Simulation summary

Na2SnS3 (C2/m) was studied in r2SCAN+rVV10, where its net magnetic moment equals 0.00 μB/formula unit.
ZrVN₂ (Pmma) was studied in DFT-PBEsol, where its net magnetic moment equals 0.42 μB/formula unit.
BaZr₃N₄ (R3̄m) was studied in DFT (r2SCAN), where its net magnetic moment equals 0.00 μB/formula unit.
Zr₅TiN₂ (Cmcm) was studied in DFT (r2SCAN), where its net magnetic moment equals 0.00 μB/formula unit.
Ag₂RaGeS₄ (I4̄2m) was studied in DFT-PBEsol, where its net magnetic moment equals 0.00 μB/formula unit.
Within DFT-PBEsol, CoAg₃Ti₃Al (C222) (remark: another spin order may be lower) is found to have a net magnetic moment of 1.79 μB/formula unit.
Within DFT (r2SCAN), ZrNi₃Zn₂ (P3̄m1) is found to have a net magnetic moment of 0.09 μB/formula unit.
Within r2SCAN+rVV10, Sc₃TiMnP₅ (R3̄m) (remark: the magnetic order is undecided) is found to have a net magnetic moment of 1.54 μB/formula unit.